At the DFT (r2SCAN) level, AlNi4Ce (Cmmm, orthorhombic) shows a N(E_F) of 1.00 per eV per atom.
At the DFT (r2SCAN) level, Y2Ni3PdGe4 (P-4m2) shows a N(E_F) of 0.52 per eV per atom.
At the DFT (r2SCAN) level, Rh2NiFe (I-4m2, tetragonal) shows a N(E_F) of 1.07 per eV per atom.
According to DFT (r2SCAN), ZnNi3Ta2 (P63/mmc, hexagonal) has a N(E_F) of 0.77 per eV per atom.